Calculated properties

We ran PET-OMat-S (machine-learned potential) on silver aluminum telluride in #14 and found that its unit-cell volume is 495.0 Å³ and its number of atoms in the cell is 16.
When wurtzite indium arsenide is calculated with DFT-PBEsol, the unit-cell volume is 112.8 Å³, the number of formula units Z is 2 and the volume per atom is 28.19 Å³.
We ran DFT-r2SCAN on intermetallic LiLa2In3 in #191 and found that its unit-cell volume (Z = 2) is 334.2 Å³ and its volume per atom is 27.85 Å³.
We ran vdW-DF-cx on Ta(SeO3)F3 in P3 and found that its unit-cell volume is 117.3 Å³ and its number of formula units Z is 1.
When VMoSi (vanadium molybdenum silicide) in #189 is calculated with DFT-PBEsol, the unit-cell volume is 121.4 Å³ and the number of formula units Z is 3.
We ran DFT-HSE06 on L12 Cu3Al and found that its unit-cell volume is 49.93 Å³ and its number of atoms in the cell is 4.
When intermetallic V2MoFe in #225 is calculated with revTPSS, the unit-cell volume (16 atoms) is 203.4 Å³.
When MgHgSeTe in #8 is calculated with SevenNet-l3i5 (machine-learned potential), the unit-cell volume is 518.3 Å³ and the number of formula units Z is 4.